First-principles data

DFT-r2SCAN predicts that hexagonal ScMn6Sn4Ge2 in P6/mmm has an electrons per atom (filled shells, Sn 5p) of 2.9, a band centre from the Fermi level (filled shells, Sn 5p) of -3.50 eV, an electrons per atom (filled shells, Ge 4s) of 1.5, a band centre from the Fermi level (filled shells, Ge 4s) of -9.37 eV, an electrons per atom (filled shells, Ge 4p) of 3.3 and a band centre from the Fermi level (filled shells, Ge 4p) of -3.64 eV. DFT-r2SCAN gives tetragonal Fe2Ni9Sn in P4/mmm an electrons per atom (filled shells, Sn 5p) of 3.1 and a band centre from the Fermi level (filled shells, Sn 5p) of -4.74 eV. DFT-r2SCAN gives PdPt4Sb2 in P4/mmm an electrons per atom (filled shells, Sb 5p) of 3.2 and a band centre from the Fermi level (filled shells, Sb 5p) of -5.14 eV. DFT-r2SCAN predicts that hexagonal Nb2GaN in P6_3/mmc has an electrons per atom (filled shells, N 2p) of 4.0 and a band centre from the Fermi level (filled shells, N 2p) of -6.04 eV. r2SCAN+rVV10 predicts that monoclinic TlNpS2F in P2_1/m has an electrons per atom (filled shells, Tl 6s) of 1.9, a band centre from the valence band top (filled shells, Tl 6s) of -3.66 eV, an electrons per atom (filled shells, Tl 6p) of 0.7, a band centre from the valence band top (filled shells, Tl 6p) of -3.56 eV, an electrons per atom (filled shells, Np 6d) of 1.9 and a band centre from the valence band top (filled shells, Np 6d) of -3.53 eV. r2SCAN+U gives orthorhombic MnTaV2O8 in Cmmm an electrons per atom (filled shells, Mn 3d) of 4.9, a band centre from the valence band top (filled shells, Mn 3d) of -4.27 eV, an electrons per atom (filled shells, Ta 5d) of 2.2, a band centre from the valence band top (filled shells, Ta 5d) of -5.40 eV, an electrons per atom (filled shells, V 3d) of 2.9 and a band centre from the valence band top (filled shells, V 3d) of -3.55 eV. DFT-r2SCAN predicts that tetragonal Ru5CuSi4 in P4/mmm has an electrons per atom (filled shells, Ru 4d) of 7.6, a band centre from the Fermi level (filled shells, Ru 4d) of -2.96 eV, an electrons per atom (filled shells, Cu 3d) of 9.6, a band centre from the Fermi level (filled shells, Cu 3d) of -2.72 eV, an electrons per atom (filled shells, Si 3p) of 2.5 and a band centre from the Fermi level (filled shells, Si 3p) of -5.09 eV. DFT-r2SCAN predicts that tetragonal Zr5SnGe2 in I4/mcm has an electrons per atom (filled shells, Ge 4s) of 1.3, a band centre from the Fermi level (filled shells, Ge 4s) of -8.88 eV, an electrons per atom (filled shells, Ge 4p) of 3.0 and a band centre from the Fermi level (filled shells, Ge 4p) of -2.83 eV. DFT-r2SCAN gives monoclinic CsAu(IO3)4 in C2 an electrons per atom (filled shells, O 2p) of 4.9 and a band centre from the valence band top (filled shells, O 2p) of -2.15 eV. DFT-r2SCAN gives orthorhombic Y2NiGe4 in Amm2 an electrons per atom (filled shells, Y 4d) of 2.2, a band centre from the Fermi level (filled shells, Y 4d) of -2.70 eV, an electrons per atom (filled shells, Ni 3d) of 8.9, a band centre from the Fermi level (filled shells, Ni 3d) of -2.44 eV, an electrons per atom (filled shells, Ge 4s) of 1.4 and a band centre from the Fermi level (filled shells, Ge 4s) of -8.78 eV. r2SCAN+rVV10 gives InSn(BF4)F2 in C2 an electrons per atom (filled shells, Sn 5p) of 0.9, a band centre from the valence band top (filled shells, Sn 5p) of -3.65 eV, an electrons per atom (filled shells, B 2p) of 0.8, a band centre from the valence band top (filled shells, B 2p) of -7.53 eV, an electrons per atom (filled shells, F 2p) of 5.5 and a band centre from the valence band top (filled shells, F 2p) of -4.97 eV. r2SCAN+U gives trigonal Ac3Cu2MnO9 in P-3m1 an electrons per atom (filled shells, Cu 3d) of 9.0, a band centre from the valence band top (filled shells, Cu 3d) of -4.39 eV, an electrons per atom (filled shells, Mn 3d) of 4.8, a band centre from the valence band top (filled shells, Mn 3d) of -4.21 eV, an electrons per atom (filled shells, Ac 6d) of 1.0 and a band centre from the valence band top (filled shells, Ac 6d) of -3.19 eV. DFT-r2SCAN predicts that CuAg8Ga2 in C2/m has an electrons per atom (filled shells, Cu 3d) of 9.8, a band centre from the Fermi level (filled shells, Cu 3d) of -2.34 eV, an electrons per atom (filled shells, Ag 4d) of 9.8, a band centre from the Fermi level (filled shells, Ag 4d) of -5.04 eV, an electrons per atom (filled shells, Ga 4s) of 1.4 and a band centre from the Fermi level (filled shells, Ga 4s) of -6.30 eV. DFT-r2SCAN gives monoclinic MgPd5As2 in C2/m an electrons per atom (filled shells, Pd 4d) of 9.3, a band centre from the Fermi level (filled shells, Pd 4d) of -3.06 eV, an electrons per atom (filled shells, As 4s) of 1.7, a band centre from the Fermi level (filled shells, As 4s) of -11.67 eV, an electrons per atom (filled shells, As 4p) of 3.5 and a band centre from the Fermi level (filled shells, As 4p) of -4.60 eV. DFT-r2SCAN gives tetragonal VFe8 in I4/mmm an electrons per atom (filled shells, V 3d) of 3.9, a band centre from the Fermi level (filled shells, V 3d) of -2.37 eV, an electrons per atom (filled shells, Fe 3d) of 6.8 and a band centre from the Fermi level (filled shells, Fe 3d) of -2.36 eV. DFT-r2SCAN gives BaNi5InP2 in P4/mmm an electrons per atom (filled shells, In 5p) of 2.6, a band centre from the Fermi level (filled shells, In 5p) of -3.75 eV, an electrons per atom (filled shells, P 3p) of 4.1 and a band centre from the Fermi level (filled shells, P 3p) of -4.15 eV. r2SCAN+U predicts that monoclinic Na3Cu2SbO6 in C2/m has an electrons per atom (filled shells, Cu 3d) of 9.2, a band centre from the valence band top (filled shells, Cu 3d) of -3.18 eV, an electrons per atom (filled shells, Sb 5s) of 0.7, a band centre from the valence band top (filled shells, Sb 5s) of -7.82 eV, an electrons per atom (filled shells, Sb 5p) of 1.1 and a band centre from the valence band top (filled shells, Sb 5p) of -4.56 eV. r2SCAN+rVV10 predicts that monoclinic PtAgSb6 in C2/m has an electrons per atom (filled shells, Pt 5d) of 9.0, a band centre from the Fermi level (filled shells, Pt 5d) of -4.24 eV, an electrons per atom (filled shells, Ag 4d) of 9.7, a band centre from the Fermi level (filled shells, Ag 4d) of -5.46 eV, an electrons per atom (filled shells, Sb 5s) of 1.8 and a band centre from the Fermi level (filled shells, Sb 5s) of -9.55 eV. DFT-r2SCAN predicts that SrRuRh2Ga4 in R-3m has an electrons per atom (filled shells, Ga 4p) of 2.1 and a band centre from the Fermi level (filled shells, Ga 4p) of -3.23 eV. DFT-r2SCAN predicts that orthorhombic Ba3In2Sn3 in Cmcm has an electrons per atom (filled shells, Sn 5s) of 1.6, a band centre from the Fermi level (filled shells, Sn 5s) of -7.11 eV, an electrons per atom (filled shells, Sn 5p) of 3.3 and a band centre from the Fermi level (filled shells, Sn 5p) of -2.02 eV. r2SCAN+U gives orthorhombic Cu2NiGeO4 in Fmm2 an electrons per atom (filled shells, Cu 3d) of 9.8, a band centre from the Fermi level (filled shells, Cu 3d) of -1.03 eV, an electrons per atom (filled shells, Ni 3d) of 8.3, a band centre from the Fermi level (filled shells, Ni 3d) of -4.68 eV, an electrons per atom (filled shells, Ge 4s) of 0.6 and a band centre from the Fermi level (filled shells, Ge 4s) of -9.87 eV. DFT-r2SCAN gives cubic Sc2AuIn in Fm-3m an electrons per atom (filled shells, Sc 3d) of 1.8, a band centre from the Fermi level (filled shells, Sc 3d) of -2.09 eV, an electrons per atom (filled shells, Au 5d) of 9.6, a band centre from the Fermi level (filled shells, Au 5d) of -5.02 eV, an electrons per atom (filled shells, In 5s) of 1.3 and a band centre from the Fermi level (filled shells, In 5s) of -6.11 eV. DFT-r2SCAN predicts that CsZrBS4 in P21/m has an electrons per atom (filled shells, Cs 5p) of 6.0, a band centre from the valence band top (filled shells, Cs 5p) of -8.30 eV, an electrons per atom (filled shells, Zr 4d) of 2.5, an electrons per atom (filled shells, B 2p) of 2.3, an electrons per atom (filled shells, S 3p) of 4.6 and a band centre from the valence band top (filled shells, S 3p) of -2.69 eV. r2SCAN+U predicts that monoclinic FeAu2ScO6 in C2/c has an electrons per atom (filled shells, O 2p) of 5.0 and a band centre from the valence band top (filled shells, O 2p) of -3.27 eV.